Simulation summary

formula & symmetry & case & functional & electron work function [eV] \\
\hline
hexagonal Mg$_{4}$RhIrGe$_{2}$ & P$\bar{6}$m2, #187 & (10$\bar{1}$1) face, MgGe-terminated, with Rh beneath & r2SCAN & 4.04 \\
orthorhombic Ru$_{2}$PdGa$_{3}$ & Cmmm, #65 & (010) face, Ga-terminated, with Ru beneath & r2SCAN & 4.74 \\
orthorhombic GdCoAl$_{4}$ & Cmcm, #63 & (112) face & r2SCAN & 4.14 \\
cubic Ni$_{2}$As & Fm$\bar{3}$m, #225 & (111) face, 6.2 Å film & SOGGA & 4.46 \\